Simulation summary

Task: estimate the DFT-r2SCAN result for a-Al$_2$O$_3$ with a LaTa metal gate (remark: a learned potential made the glass; this method failed a lab check: effective work function on HfO₂).
Answer: effective work function (EWF) 3.38 eV